Computed values

| crystal | symmetry | method | result |
|---|---|---|---|
| cubic cobaltosic oxide | - | PBEsol, at 300 K with vibrations, on the crystal relaxed again in that | cell volume V (Z = 8) 512.4 Å³ |
| PdPtS2 | Pmmm | r2SCAN+rVV10 | cell volume V 74.16 Å³; number of atoms in the cell 4 |
| Sr₂SiN₂F₂ | P3̄m1 | PET-MAD-S 1.6 (machine-learned potential) | cell volume V (Z = 1) 129.6 Å³; volume per atom 18.52 Å³ |
| Nb₆WBi | F4₁32 | r²SCAN | cell volume V (Z = 8) 1189 Å³ |
| Rh₂CuAl | P4/mmm | MACE-MPA-0 (machine-learned potential) | cell volume V (Z = 1) 53.43 Å³ |
| Ru3Sn7 | Im-3m | r²SCAN | cell volume V (40 atoms) 832.0 Å³ |
| Cu2HgGeTe4 | Aem2 | PET-MAD-S 1.6 (machine-learned potential) | cell volume V 930.4 Å³; number of atoms in the cell 32; volume per atom 29.07 Å³ |
| SnSi₇ | P4̄3m | PET-OMAD-S (machine-learned potential) | cell volume V 172.5 Å³; number of formula units Z 1 |
| Ti₂CN | Cmmm | r²SCAN | cell volume V (32 atoms) 314.6 Å³ |
| Hf₂S₃Se | C2/m | r2SCAN+D3(BJ) | cell volume V 568.7 Å³; number of formula units Z 4 |
| ZrNiCuIn | F4̄3m | PET-OMat-S (machine-learned potential) | cell volume V 257.2 Å³; number of formula units Z 4; volume per atom 16.08 Å³ |
| NaLiCd₂Al₂F₁₂ | I4₁/acd | r2SCAN+rVV10 | cell volume V 1665 Å³; number of formula units Z 8; volume per atom 11.56 Å³ |
| ordered Mg₀.₄Zn₀.₆S₀.₆Se₀.₄ | R3m | PBEsol | cell volume V (hexagonal axes) 654.1 Å³; number of atoms in the cell 30 |
| RbKAuP | P2₁/m | PET-OMAD-S (machine-learned potential) | cell volume V (8 atoms) 229.7 Å³; volume per atom 28.71 Å³ |
| BaAl₂ | Fd3̄m | PBEsol | cell volume V 591.3 Å³; number of atoms in the cell 24 |
| rutile MgF2 | P42/mnm | r²SCAN | cell volume V (6 atoms) 65.04 Å³; volume per atom 10.84 Å³ |